At the r2SCAN level, Au<sub>5</sub>Cu<sub>2</sub>Pd<sub>4</sub> (C2/m, no. 12) shows a real permittivity ε′ at 633 nm of -7.4 and an optical dielectric constant (imaginary part, 633 nm) of 17.

According to r2SCAN, Zn<sub>4</sub>Ni<sub>4</sub>Y<sub>3</sub> (Immm, no. 71) has a real permittivity ε′ at 633 nm of -8.7 and an optical dielectric constant (imaginary part, 633 nm) of 21.

According to r2SCAN, PdCr<sub>4</sub>V<sub>5</sub> (P4/mmm, no. 123) has a real permittivity ε′ at 633 nm of 13 and an optical dielectric constant (imaginary part, 633 nm) of 22.

At the r2SCAN level, SnAuSm (P6<sub>3</sub>mc, no. 186) shows a real permittivity ε′ at 633 nm of 16 and an optical dielectric constant (imaginary part, 633 nm) of 33.